- face-centered cubic titanium: DFT-r2SCAN volume of the unit cell 69.25 Å³, number of atoms in the cell 4